DFT results

Formula, Space group, Case, Method, Remark, Average electron effective mass [m_0]
orthorhombic Cu2MnS2Se2Ti, Fmm2, -, PBEsol, not the ground state; doubtful, 0.75
trigonal Cl8LiMg2Rb3, P-3m1, -, r2SCAN+rVV10, -, 0.45
rhombohedral Br6CdNa2Sn, R3, -, r2SCAN+rVV10, -, 0.74
monoclinic Ca2Li3S6U, C2/m, -, r2SCAN, -, 6.90
cubic MnO12Sr4Ti3, Im-3m, -, r2SCAN+U, -, 0.81
trigonal As2GdK2O8Rb, P-3m1, -, r2SCAN, -, 2.30
Mg(H2PO4)2·4H2O, P-1, -, r2SCAN+rVV10, -, 0.51
minium (lead tetroxide), -, -1% (100) biaxial strain, PBEsol, -, 0.36